Computed values

When Cs3FrI4 [Cmmm] is calculated with r2SCAN+D3(BJ)-ATM, the wavenumber of the lowest-lying optical phonon at the Brillouin zone centre (negative if imaginary) is 16.81 cm-1, the mean high-frequency relative permittivity is 2.678 and the isotropically averaged refractive index n(λ → ∞) is 1.637.